DFT results

* CaZnGa4O8 (F-43m, no. 216): GGA-PBEsol unit cell volume (56 atoms) 622.5 Å³
* Sn3GeO8 (Cmmm, no. 65): GGA-PBEsol unit cell volume 275.6 Å³, number of formula units Z 2, volume per atom 11.49 Å³